Simulation summary

PET-MAD-S 1.6 (machine-learned potential) predicts that CaSe2Sn (C2/m) has a conventional cell volume of 214.7 Å³, a number of atoms in the cell of 8 and a volume per atom of 26.84 Å³.